Simulation summary

## TaNb11Si11B (Amm2, No. 38)
r2SCAN meta-GGA results
total spin moment: 0.00 μB/formula unit

## Mg3Rh3Ga (I4mm)
r2SCAN meta-GGA results
net magnetic moment: 0.00 μB/formula unit